Simulation summary

## pyrochlore yttrium pyrogermanate, germanium-on-yttrium antisite defect
r2SCAN with HSE06 band edges results
zero phonon line (hole capture at charge -1): 3.07 eV
relaxation energy (hole capture at charge -1): 1.51 eV
mean phonon energy (hole capture at charge -1): 46 meV
lower bound on the Huang Rhys factor (hole capture at charge -1): 32.6
classical barrier to nonradiative capture (hole capture at charge -1): 0.40 eV
emission peak if radiative (hole capture at charge -1): 1.56 eV

## SrZr(PO4)2 in P-1, triclinic, manganese atom occupying a zirconium lattice site
r2SCAN with HSE06 band edges results
remark: further charges may be stable
zero phonon line (electron capture at charge 0): 3.47 eV
relaxation energy (electron capture at charge 0): 1.54 eV
mean phonon energy (electron capture at charge 0): 87 meV
lower bound on the Huang Rhys factor (electron capture at charge 0): 17.8
classical barrier to nonradiative capture (electron capture at charge 0): 0.61 eV
emission peak if radiative (electron capture at charge 0): 1.93 eV

## 6H-ZnS in P63mc, Zn on S's site, site 2b at 1/3 2/3 0.96
HSE results
remark: further charges may be stable
zero phonon line (hole capture at charge +1): 1.86 eV
relaxation energy (hole capture at charge +1): 0.61 eV
mean phonon energy (hole capture at charge +1): 25 meV
lower bound on the Huang Rhys factor (hole capture at charge +1): 24.8
classical barrier to nonradiative capture (hole capture at charge +1): 0.64 eV
emission peak if radiative (hole capture at charge +1): 1.25 eV

## Cs3ZnH5 in I4/mcm, tetragonal, interstitial zinc
r2SCAN with HSE06 band edges results
remark: further charges may be stable
zero phonon line (hole capture at charge -1): 3.24 eV
relaxation energy (hole capture at charge -1): 0.48 eV
emission peak if radiative (hole capture at charge -1): 2.76 eV
emission width at 300 K (hole capture at charge -1): 0.50 eV

## B-Ta2O5 in C2/c, interstitial Si
HSE results
zero phonon line (hole capture at charge +3): 3.92 eV
relaxation energy (hole capture at charge +3): 1.00 eV
mean phonon energy (hole capture at charge +3): 81 meV
lower bound on the Huang Rhys factor (hole capture at charge +3): 12.3
classical barrier to nonradiative capture (hole capture at charge +3): 2.12 eV
emission peak if radiative (hole capture at charge +3): 2.92 eV

## RbLaW2O8 in C2/m, O vacancy, site 4i at 0.49 0 0.65
r2SCAN with HSE06 band edges results
zero phonon line (hole capture at charge +1): 3.03 eV
relaxation energy (hole capture at charge +1): 1.21 eV
mean phonon energy (hole capture at charge +1): 52 meV
lower bound on the Huang Rhys factor (hole capture at charge +1): 23.3
classical barrier to nonradiative capture (hole capture at charge +1): 0.68 eV
emission peak if radiative (hole capture at charge +1): 1.81 eV

## LaBi3Se6 in P21/m, Bi on Se's site, site 2e at 0.57 0.25 0.4
r2SCAN+rVV10 with HSE06 band edges results
remark: further charges may be stable
zero phonon line (electron capture at charge 0): 1.17 eV
relaxation energy (electron capture at charge 0): 0.25 eV
mean phonon energy (electron capture at charge 0): 15 meV
lower bound on the Huang Rhys factor (electron capture at charge 0): 16.5
classical barrier to nonradiative capture (electron capture at charge 0): 0.85 eV
emission peak if radiative (electron capture at charge 0): 0.92 eV

## Ba2TiS4 in P21/m, P on S's site, site 2e at 0.63 0.25 0.95
r2SCAN+rVV10 with HSE06 band edges results
zero phonon line (electron capture at charge 0): 1.88 eV
relaxation energy (electron capture at charge 0): 0.62 eV
mean phonon energy (electron capture at charge 0): 28 meV
lower bound on the Huang Rhys factor (electron capture at charge 0): 22.1
classical barrier to nonradiative capture (electron capture at charge 0): 0.64 eV
emission peak if radiative (electron capture at charge 0): 1.26 eV

## ordered Sr0.5Ca0.5P in P-62m, hexagonal, carbon atom occupying a phosphorus lattice site, 4h position, fractional coordinates 1/3, 2/3, 0.31
r2SCAN+rVV10 with HSE06 band edges results
zero phonon line (hole capture at charge -1): 0.97 eV
relaxation energy (hole capture at charge -1): 0.35 eV
mean phonon energy (hole capture at charge -1): 35 meV
lower bound on the Huang Rhys factor (hole capture at charge -1): 10.1
classical barrier to nonradiative capture (hole capture at charge -1): 0.27 eV
emission peak if radiative (hole capture at charge -1): 0.62 eV

## Mg3Al14O24 in Cm, monoclinic, magnesium-site vacancy, on the 2a site, fractional coordinates 0.51, 0, 0.76
r2SCAN with HSE06 band edges results
zero phonon line (electron capture at charge -1): 4.36 eV
relaxation energy (electron capture at charge -1): 1.33 eV
mean phonon energy (electron capture at charge -1): 74 meV
lower bound on the Huang Rhys factor (electron capture at charge -1): 17.9
classical barrier to nonradiative capture (electron capture at charge -1): 1.73 eV
emission peak if radiative (electron capture at charge -1): 3.03 eV

## LiSi2N3 in Cmc21, P on Si's site
r2SCAN with HSE06 band edges results
remark: further charges may be stable
zero phonon line (hole capture at charge -3): 5.54 eV
relaxation energy (hole capture at charge -3): 1.46 eV
mean phonon energy (hole capture at charge -3): 67 meV
lower bound on the Huang Rhys factor (hole capture at charge -3): 21.7
classical barrier to nonradiative capture (hole capture at charge -3): 2.85 eV
emission peak if radiative (hole capture at charge -3): 4.08 eV

## Mg2HgS3 in Fdd2, orthorhombic, lithium atom occupying a mercury lattice site
r2SCAN with HSE06 band edges results
zero phonon line (electron capture at charge 0): 2.09 eV
relaxation energy (electron capture at charge 0): 0.88 eV
mean phonon energy (electron capture at charge 0): 30 meV
lower bound on the Huang Rhys factor (electron capture at charge 0): 29.4
classical barrier to nonradiative capture (electron capture at charge 0): 0.41 eV
emission peak if radiative (electron capture at charge 0): 1.21 eV

## Ba3Te2O9 in P63/mmc, N on O's site, site 6h at 0.86 0.71 0.25
r2SCAN with HSE06 band edges results
zero phonon line (hole capture at charge -1): 2.30 eV
relaxation energy (hole capture at charge -1): 1.07 eV
mean phonon energy (hole capture at charge -1): 52 meV
lower bound on the Huang Rhys factor (hole capture at charge -1): 20.8
classical barrier to nonradiative capture (hole capture at charge -1): 0.35 eV
emission peak if radiative (hole capture at charge -1): 1.22 eV

## 6H-rubidium magnesium fluoride, scandium atom occupying a magnesium lattice site, on the 2a site, fractional coordinates 0, 0, 0
r2SCAN with HSE06 band edges results
remark: further charges may be stable
zero phonon line (hole capture at charge 0): 7.47 eV
relaxation energy (hole capture at charge 0): 1.59 eV
mean phonon energy (hole capture at charge 0): 56 meV
lower bound on the Huang Rhys factor (hole capture at charge 0): 28.5
emission peak if radiative (hole capture at charge 0): 5.88 eV

## K3ErSi3O8(OH)2 in Pnma, H vacancy
r2SCAN with HSE06 band edges results
zero phonon line (electron capture at charge 0): 4.59 eV
relaxation energy (electron capture at charge 0): 1.69 eV
mean phonon energy (electron capture at charge 0): 73 meV
emission peak if radiative (electron capture at charge 0): 2.90 eV
emission width at 300 K (electron capture at charge 0): 0.88 eV

## BiTa7O19 in P-6c2, hexagonal, interstitial bismuth
r2SCAN with HSE06 band edges results
remark: further charges may be stable
zero phonon line (hole capture at charge +1): 3.24 eV
relaxation energy (hole capture at charge +1): 1.16 eV
mean phonon energy (hole capture at charge +1): 45 meV
emission peak if radiative (hole capture at charge +1): 2.07 eV
emission width at 300 K (hole capture at charge +1): 0.64 eV

## monoclinic lithium boron nitride, sulfur atom occupying a nitrogen lattice site, 4e Wyckoff site, (x, y, z) = (0.49, 0.2, 0.13)
r2SCAN with HSE06 band edges results
zero phonon line (hole capture at charge 0): 3.18 eV
relaxation energy (hole capture at charge 0): 1.62 eV
mean phonon energy (hole capture at charge 0): 73 meV
lower bound on the Huang Rhys factor (hole capture at charge 0): 22.3
classical barrier to nonradiative capture (hole capture at charge 0): 0.37 eV
emission peak if radiative (hole capture at charge 0): 1.56 eV

## Nb2O2(SO4)3 in Pna21, F on O's site, site 4a at 0.12 0.65 0.23
r2SCAN with HSE06 band edges results
zero phonon line (hole capture at charge 0): 3.44 eV
relaxation energy (hole capture at charge 0): 1.04 eV
mean phonon energy (hole capture at charge 0): 109 meV
lower bound on the Huang Rhys factor (hole capture at charge 0): 9.5
emission peak if radiative (hole capture at charge 0): 2.40 eV

## CdCON2H4Cl2 in P-1, triclinic, silicon atom occupying a nitrogen lattice site, Wyckoff position 2i (0.23, 0.84, 0.42)
r2SCAN+rVV10 with HSE06 band edges results
zero phonon line (hole capture at charge -1): 2.91 eV
relaxation energy (hole capture at charge -1): 1.62 eV
emission peak if radiative (hole capture at charge -1): 1.29 eV
emission width at 300 K (hole capture at charge -1): 0.75 eV

## C2H4CdN8O2 in P-1, triclinic, nitrogen-site vacancy, Wyckoff position 2i (0.24, 0.89, 1.0)
r2SCAN+rVV10 with HSE06 band edges results
zero phonon line (hole capture at charge -1): 3.02 eV
relaxation energy (hole capture at charge -1): 0.62 eV
mean phonon energy (hole capture at charge -1): 119 meV
classical barrier to nonradiative capture (hole capture at charge -1): 2.31 eV
emission peak if radiative (hole capture at charge -1): 2.40 eV
emission width at 300 K (hole capture at charge -1): 0.65 eV

## Pr2MoB2O9 in P-1, triclinic, magnesium atom occupying a praseodymium lattice site, Wyckoff position 2i (0.13, 0.42, 0.31)
r2SCAN with HSE06 band edges results
zero phonon line (electron capture at charge 0): 3.78 eV
relaxation energy (electron capture at charge 0): 1.25 eV
mean phonon energy (electron capture at charge 0): 81 meV
lower bound on the Huang Rhys factor (electron capture at charge 0): 15.5
classical barrier to nonradiative capture (electron capture at charge 0): 1.27 eV
emission peak if radiative (electron capture at charge 0): 2.53 eV

## SiSe2 in P21/c, N on Se's site, site 4e at 0.42 0.17 0.4
r2SCAN+rVV10 with HSE06 band edges results
remark: further charges may be stable
zero phonon line (electron capture at charge 0): 2.26 eV
relaxation energy (electron capture at charge 0): 0.29 eV
mean phonon energy (electron capture at charge 0): 37 meV
lower bound on the Huang Rhys factor (electron capture at charge 0): 7.9
classical barrier to nonradiative capture (electron capture at charge 0): 3.30 eV
emission peak if radiative (electron capture at charge 0): 1.97 eV

## anhydrite (calcium sulfate) in Cmcm, orthorhombic, chlorine atom occupying an oxygen lattice site, on the 8g position, fractional coordinates 0.17, 0.51, 0.25
r2SCAN with HSE06 band edges results
zero phonon line (electron capture at charge 0): 4.17 eV
relaxation energy (electron capture at charge 0): 2.10 eV
mean phonon energy (electron capture at charge 0): 66 meV
lower bound on the Huang Rhys factor (electron capture at charge 0): 32.1
classical barrier to nonradiative capture (electron capture at charge 0): 0.51 eV
emission peak if radiative (electron capture at charge 0): 2.07 eV

## Na4MgTeO6 in C2, F on O's site, site 4c at 0.24 0.35 0.71
r2SCAN with HSE06 band edges results
zero phonon line (hole capture at charge 0): 3.32 eV
relaxation energy (hole capture at charge 0): 1.58 eV
mean phonon energy (hole capture at charge 0): 57 meV
lower bound on the Huang Rhys factor (hole capture at charge 0): 27.6
classical barrier to nonradiative capture (hole capture at charge 0): 0.48 eV
emission peak if radiative (hole capture at charge 0): 1.74 eV

## SrBiO2Br in Cmcm, orthorhombic, oxygen-on-bromine antisite defect
r2SCAN with HSE06 band edges results
zero phonon line (electron capture at charge 0): 2.37 eV
relaxation energy (electron capture at charge 0): 0.86 eV
emission peak if radiative (electron capture at charge 0): 1.51 eV
emission width at 300 K (electron capture at charge 0): 0.56 eV

## magnesium oxide in Fm-3m, cubic, chromium interstitial
DD-RSH-CAM results
zero phonon line (electron capture at charge +3): 4.69 eV
emission width at 300 K (electron capture at charge +3): 0.91 eV

## Sr6Sc2Al4O15 in C2, monoclinic, nitrogen atom occupying an oxygen lattice site, 4c site (0.24, 0.3, 0.23)
r2SCAN with HSE06 band edges results
zero phonon line (electron capture at charge 0): 3.36 eV

## ZnBeSi2N4 in I-4, tetragonal, zinc-site vacancy
r2SCAN with HSE06 band edges results
zero phonon line (electron capture at charge -1): 2.58 eV
relaxation energy (electron capture at charge -1): 0.78 eV
mean phonon energy (electron capture at charge -1): 91 meV
lower bound on the Huang Rhys factor (electron capture at charge -1): 8.6
classical barrier to nonradiative capture (electron capture at charge -1): 1.05 eV
emission peak if radiative (electron capture at charge -1): 1.81 eV

## Ga4SnS7 in Pc, monoclinic, fluorine atom occupying a sulfur lattice site, on the 2a site, fractional coordinates 0.36, 0.42, 0.69
r2SCAN with HSE06 band edges results
remark: further charges may be stable
zero phonon line (hole capture at charge -1): 1.80 eV
relaxation energy (hole capture at charge -1): 1.49 eV

## Tm6UO12 in R-3, rhombohedral, magnesium atom occupying a thulium lattice site
r2SCAN with HSE06 band edges results
zero phonon line (electron capture at charge 0): 2.49 eV
relaxation energy (electron capture at charge 0): 1.25 eV
mean phonon energy (electron capture at charge 0): 50 meV
lower bound on the Huang Rhys factor (electron capture at charge 0): 24.9
classical barrier to nonradiative capture (electron capture at charge 0): 0.31 eV
emission peak if radiative (electron capture at charge 0): 1.24 eV

## K3P6N11 in P4132, Ag on K's site, site 4a at 0.38 0.38 0.38
r2SCAN with HSE06 band edges results
zero phonon line (hole capture at charge -1): 3.71 eV
relaxation energy (hole capture at charge -1): 1.30 eV
emission peak if radiative (hole capture at charge -1): 2.42 eV
emission width at 300 K (hole capture at charge -1): 0.66 eV

## smithsonite (zinc carbonate), lithium atom occupying a zinc lattice site
r2SCAN with HSE06 band edges results
remark: further charges may be stable
zero phonon line (electron capture at charge 0): 4.84 eV
relaxation energy (electron capture at charge 0): 1.08 eV
mean phonon energy (electron capture at charge 0): 92 meV
lower bound on the Huang Rhys factor (electron capture at charge 0): 11.6
classical barrier to nonradiative capture (electron capture at charge 0): 3.29 eV
emission peak if radiative (electron capture at charge 0): 3.76 eV